Task: estimate the GGA-PBEsol result for NaCd2InSe2S2 [Fmm2].
Answer: unit cell volume 869.5 Å³, number of atoms in the cell 32 and volume per atom 27.17 Å³

Task: estimate the r²SCAN result for cubic Zr-Ru-Pt-Zn compound ZrRuPtZn [F-43m, cubic].
Answer: unit cell volume 252.0 Å³ and number of formula units Z 4

Q: What does r²SCAN give for tetragonal Ti-Fe-Pt compound TiFePt2 [I4/mmm, tetragonal]?
A: The unit cell volume is 115.6 Å³ and the number of atoms in the cell is 8.

Task: estimate the PBE0 result for tetragonal Ba8Sr23ScO32 (barium strontium scandium oxide) [P4/mmm, tetragonal].
Answer: unit cell volume 1149 Å³ and number of formula units Z 1

Task: estimate the r²SCAN result for tetragonal Zr-Mn-Al compound Zr2MnAl [P4/mmm, tetragonal].
Answer: unit cell volume 76.56 Å³ and number of atoms in the cell 4

Task: estimate the r²SCAN result for orthorhombic Ti3Ta3Mn6Ge5Si [Amm2, orthorhombic].
Answer: unit cell volume 540.4 Å³, number of formula units Z 2 and volume per atom 15.01 Å³

Task: estimate the r²SCAN result for tetragonal Mg4Ga2N (magnesium gallium nitride) [I4_1/amd, tetragonal].
Answer: unit cell volume (Z = 4) 451.4 Å³ and volume per atom 16.12 Å³

Q: What does HSE give for tetragonal Zr3B2 (zirconium boride) [P4/mbm, tetragonal]?
A: The unit cell volume (10 atoms) is 150.7 Å³ and the volume per atom is 15.07 Å³.

Task: estimate the GGA-PBEsol result for rhombohedral RbYSe2 (rubidium yttrium selenide) [R3m, rhombohedral].
Answer: unit cell volume (hexagonal axes, Z = 3) 356.7 Å³

Task: estimate the HSE result for SrLa2Co2ThO8 [P4/mmm].
Answer: unit cell volume (Z = 1) 198.9 Å³ and volume per atom 14.21 Å³

Task: estimate the GGA-PBEsol result for zinc-blende SiGe.
Answer: unit cell volume 169.8 Å³ and number of formula units Z 4

Task: estimate the TPSS result for tetragonal NbAlC2 (niobium aluminum carbide) [P4/mmm, tetragonal].
Answer: unit cell volume (4 atoms) 42.39 Å³ and volume per atom 10.60 Å³

Q: What does GGA-PBEsol give for cubic ZnRhTe (zinc rhodium telluride) [F-43m, cubic]?
A: The unit cell volume is 225.9 Å³ and the number of formula units Z is 4.

Task: estimate the GGA-PBEsol result for tetragonal Mn-Pt-Ni compound MnPtNi2 [I-4m2, tetragonal] (remark: not the ground state).
Answer: unit cell volume 95.73 Å³ and number of formula units Z 2

Q: What does r²SCAN give for orthorhombic SrPbZrTiO6 [Pmm2, orthorhombic]?
A: The unit cell volume (10 atoms) is 135.0 Å³.

Q: What does r²SCAN give for rhombohedral Bi6UO12 (bismuth uranium oxide) [R-3, rhombohedral]?
A: The unit cell volume (hexagonal axes) is 936.5 Å³, the number of atoms in the cell is 57 and the volume per atom is 16.43 Å³.